Computed values

TiZr2Si2 (P4/mbm); r2SCAN meta-GGA; bulk resistivity at room temperature 48.1 micro-ohm cm
In2AuPt (P-3m1); DFT (PBEsol); bulk resistivity at room temperature 7.1 micro-ohm cm
Ga2Mg (P-62m); DFT (PBEsol); bulk resistivity at room temperature 16.0 micro-ohm cm
ZnIrSr2 (R3m); r2SCAN meta-GGA; bulk resistivity at room temperature 22.1 micro-ohm cm
Zr2Hf2CN3 (P3m1); DFT (PBEsol); bulk resistivity at room temperature 19.1 micro-ohm cm
Pt5CdP (P4/mmm); DFT (PBEsol); bulk resistivity at room temperature 15.3 micro-ohm cm
PtCoSi4 (R-3m); DFT (PBEsol); bulk resistivity at room temperature 12.0 micro-ohm cm
trimolybdenum phosphide (Mo3P) (I-42m); r2SCAN meta-GGA; bulk resistivity at room temperature 150.0 micro-ohm cm
Pd2BaP4 (I4/mmm); r2SCAN meta-GGA; bulk resistivity at room temperature 48.3 micro-ohm cm
Al4AuPdY2 (Amm2); r2SCAN meta-GGA; bulk resistivity at room temperature 24.9 micro-ohm cm
Pt3Ca2Si (R-3m); r2SCAN meta-GGA; bulk resistivity at room temperature 22.0 micro-ohm cm
NbZrHfN2 (R3m); r2SCAN meta-GGA; bulk resistivity at room temperature 28.2 micro-ohm cm
AlAg2Y (P6_3/mmc), same cell size and shape as YPd2Al; DFT (PBEsol); bulk resistivity at room temperature 18.9 micro-ohm cm
Al2Ni (P-62m); r2SCAN meta-GGA; bulk resistivity at room temperature 17.4 micro-ohm cm
AlGa2Zr6 (P-62m); r2SCAN meta-GGA; bulk resistivity at room temperature 114.2 micro-ohm cm
ZnAg3La2 (Cm); r2SCAN meta-GGA; bulk resistivity at room temperature 54.4 micro-ohm cm